| compound | space group | theory | result |
|---|---|---|---|
| magnesium silver antimonide (MgAgSb) | P63mc | PBEsol | cell volume 133.0 Å³; number of formula units Z 2; volume per atom 22.16 Å³ |
| BAsO3 | R3 | r²SCAN+rVV10 | cell volume (hexagonal axes, Z = 3) 199.8 Å³ |
| NaGaSnO4 | Pnma | r2SCAN | cell volume 309.1 Å³; number of formula units Z 4 |
| CaMgAsI | P-3m1 | HSE06+D3 | cell volume (8 atoms) 222.2 Å³ |